Simulation summary

Within r2SCAN meta-GGA, Pd4Au3Hg (Im-3m) is found to have a net magnetic moment of 0.00 μB per formula unit.
chalcopyrite NaPN2 (I-42d) was studied in r²SCANh, where its total spin moment per formula unit equals 0.00 μB.
Rb3ReO2N2 (Pmn21) was studied in DFT (PBE), where its net moment per formula unit equals 0.00 μB.
Within r2SCAN meta-GGA, Ca3Hf2O7 (Cmc21) is found to have a magnetic moment per formula unit of 0.00 μB.
Co4PtNi4 (I4/mmm) was studied in r2SCAN meta-GGA, where its total magnetic moment per formula unit equals 10.61 μB.
BaIr (R-3m) was studied in r2SCAN meta-GGA, where its net moment m per formula unit equals 0.83 μ_B.
Cu5Zn8 (I-43m) was studied in r²SCAN+rVV10, where its magnetic moment equals 0.00 μB/formula unit.
Ca3Mg2Al4Si4P2 (C2/m) was studied in revTPSS, where its net moment per formula unit equals 0.00 μB.
Fe4Pt2Pd2GaSi2Ge (I4mm) was studied in r2SCAN meta-GGA (remark: another spin order may be lower), where its total moment μ_tot equals 8.96 μB per formula unit.
Within rev-vdW-DF2, Mn8Ru4Si3Ge (P-43m) (remark: doubtful; another spin order may be lower) is found to have a net moment per formula unit of 8.06 μB.
Within r²SCAN+U+rVV10, Cs3Ag2MnBr9 (P-3m1) is found to have a magnetic moment of 0.00 μB/formula unit.
MnCoB (P4/mbm) was studied in r2SCAN meta-GGA, where its total spin moment equals 4.48 μB/formula unit.
Li8ThO6 (R-3) was studied in r2SCAN meta-GGA, where its magnetic moment equals 0.00 μB/formula unit.
Within r2SCAN meta-GGA, Nb2V5Cu3 (P-3m1) is found to have a total spin moment of 0.13 μB per formula unit.
CrRh2VO6 (R3) was studied in r2SCAN meta-GGA, where its total spin moment equals 5.0 μB/formula unit.
ScWOs (Cmcm) was studied in r²SCAN+rVV10, where its total spin moment equals 0.00 μB per formula unit.
Within r2SCAN meta-GGA, Cr2NiRu (I4/mmm) is found to have a total magnetic moment per formula unit of 0.00 μB.
Within r²SCAN+rVV10, MnRuIrGe (F-43m) (remark: other calculations of this phase find no net moment) is found to have a net moment m per formula unit of 4.05 μ_B.
Within r2SCAN meta-GGA, Y2FeIr4Si3 (P-4m2) is found to have a net moment of 0.00 μB/formula unit.
Within PBEsol+U, BaLaV2O5 (P4/mmm) (remark: another spin order may be lower) is found to have a total spin moment of 4.73 μB/formula unit.
Within r2SCAN meta-GGA, TaOsIr2 (P4/mmm) is found to have a magnetic moment of 0.00 μB per formula unit.
Within r2SCAN meta-GGA, Zr3C2Bi3 (C2/m) is found to have a total moment μ_tot of 0.00 μB per formula unit.
Within r2SCAN meta-GGA, high-temperature hexagonal BaAl2O4 is found to have a magnetic moment of 0.00 μB per formula unit.
Within r2SCAN meta-GGA, Mn3Pt (Pm-3n) (remark: not the ground state) is found to have a net moment per formula unit of 7.34 μB.
Within r²SCANh, Cu2ZnSiS4 (Pmn21) is found to have a net magnetic moment of 0.00 μB/formula unit.
Within r²SCAN+D4, Ge2Si4As (P-3m1) is found to have a net moment m per formula unit of 0.00 μ_B.
Within HSE06 hybrid DFT, CuZn2AlSe4 (I-42m) is found to have a total spin moment per formula unit of 0.00 μB.
Within HSE06 hybrid DFT, ZrSi2O6 (C2/c) is found to have a magnetic moment of 0.00 μB/formula unit.
Within WC, Ni3Pd (P-6m2) (remark: another spin order may be lower) is found to have a magnetic moment per formula unit of 2.36 μB.
YBe2VN4 (I-42m) was studied in r2SCAN meta-GGA, where its total spin moment equals 0.00 μB/formula unit.
Within r2SCAN meta-GGA, Ta5MnRu6 (Immm) is found to have a total magnetic moment of 5.90 μB per formula unit.
ZnAl2SnSb4 (I-42m) was studied in r2SCAN meta-GGA, where its net magnetic moment equals 0.00 μB/formula unit.